compound; symmetry; case; method; result
cubic Sn3Yb(100) surface; #221; top layer a half-occupied layer of Sn, then YbSn; r2SCAN; surface energy 0.69 J/m2
monoclinic SnMgNd2O6; #14; at 300 K; r2SCAN; "frequency below which heat is carried (50%) 53 cm-1; frequency below which heat is carried (90%) 136 cm-1"